Calculated properties

orthorhombic PbPtO3 [#63] was studied in HSE, where its computed bandgap equals 1.43 eV.
Within r²SCAN, rhombohedral In$_{4}$Ag$_{2}$PtBa [R$\bar{3}$m, No. 166] is found to have an atomic volume of 24.7 Å3/atom.